According to DFT-HSE06, SrLa₂Cu₆ in P6/mmm (remark: doubtful: it includes the strain energy of another functional's geometry) has a ΔEf of -0.14 eV/atom. At the DFT-r2SCAN level, SnTe₃ in P4/nmm shows a volume per atom of 32.3 Å^3/atom. At the DFT-r2SCAN level, Ti₄CrZn₃ in P4/mmm shows a partial DOS of Ti 3d states at EF per eV and Ti atom of 0.64, a partial DOS of Cr 3d states at EF per eV and Cr atom of 0.88 and a partial DOS of Zn 3d states at EF per eV and Zn atom of 0.009. At the DFT-r2SCAN level, CsHSO4 in P21/m shows an O 2p orbital occupancy per atom of 4.9 and a band center ε_2p − E_VBM of occupied O states of -2.62 eV. According to r²SCAN with HSE06 band edges, a Cu antisite on the In site in CuInW₂O₈ in C2/c (remark: further charges may be stable) has an unpaired electron number in the q = -1 state of 1 and an unpaired electron number in the q = -2 state of 0.00. At the DFT-r2SCAN level, Nb₅V in C2/m shows a near-Fermi-level density of states (DOS, window half-width ≈ 0.2 eV) of 1.491 states/eV per atom. According to DFT-r2SCAN, Sr3Sm2PuN6 in C2/m has an effective DOS Nv (T = 300 K) of 3.9e+19 per cm³, a spacing between the uppermost valence band and the next one of like spin of 0.62 eV and an energy separation between the spin-up and spin-down valence-band maxima of 0.82 eV. At the DFT-r2SCAN level, LiOsWO₆ in P4₂nm shows a calculated smallest direct gap of 1.01 eV and a calculated band gap in the presence of spin-orbit coupling of 0.71 eV.